DFT results

| Crystal | Space group | System | Theory | Remark | Result |
|---|---|---|---|---|---|
| amorphous Al82Hf18 oxide | - | - | r2SCAN+rVV10 | a learned potential made the glass | glass-limit thermal conductivity at room temperature from Cahill's formula 1.3 W/(m·K); Cahill–Pohl κ_min in the high-temperature limit 1.6 W/(m·K); compressional wave velocity 6.92 km/s; transverse speed of sound 3.72 km/s |
| OSSb2Se | No. 12 | - | r2SCAN+D3(BJ)-ATM | - | formation energy from the elements -0.7 eV per atom |
| MgMn5S8 | No. 119 | - | DFT-r2SCAN | - | logarithmic volume derivative of the magnetic moment 0.37; incompressibility K 73.3 GPa |
| AgMg5Pd2 | No. 55 | - | DFT-r2SCAN | - | Im ε_inter at ħω = 0.5 eV 120; Im ε_inter at ħω = 0.75 eV 42; Im ε_inter at ħω = 1 eV 18; Im ε_inter at ħω = 1.25 eV 11; Im ε_inter at ħω = 1.5 eV 12; Im ε_inter at ħω = 2 eV 13 |
| monoclinic yttrium tantalate (001)/tetragonal CuBSe2(101) interface | - | - | r2SCAN+rVV10 with HSE06 band edges | - | Ev(YTaO4) - Ev(CuBSe2) -3.91 eV; Ec(YTaO4) - Ec(CuBSe2) -0.62 eV |
| AsLa2O2PPd2 | No. 99 | - | optB86b-vdW | - | average DOS within approximately ±0.4 eV of the Fermi level 0.411 states/eV per atom |
| GaRhRuY2 | No. 44 | - | DFT-r2SCAN | - | wavelength of the dip in R(λ) 550 nm; reflectance at the dip minimum 45 % |
| CoTa5 | No. 65 | - | DFT-r2SCAN | - | magnitude of ms(Co) with SOC 1.48 μB; net spin moment with SOC 0.76 μB per formula unit |
| F5PdRb3 | No. 127 | electrons as charge carriers | r2SCAN + SOC | The electrons are so heavy that they may hop rather than move in bands, which the calculation assumes | maximum power factor divided by relaxation time at room temperature 1.1 ×10¹⁰ W/(m K² s); maximum power factor divided by relaxation time at 600 K 0.59 ×10¹⁰ W/(m K² s); maximum power factor divided by relaxation time at 900 K 0.40 ×10¹⁰ W/(m K² s) |
| ClF3K2Pd | No. 38 | - | DFT-HSE06 | - | formation energy from the elements -2.1 eV per atom |
| Cl2I4K2Zr | No. 12 | - | DFT-HSE06 | - | theoretical band gap 2.6 eV |
| Li3Tl | No. 225 | - | DFT-r2SCAN | - | optical absorption per unit volume of a small spherical particle in water between 400 and 700 nm 36 μm²/μm³; optical absorption per unit volume of a small spherical particle in water between 700 and 1350 nm 1.9 μm²/μm³ |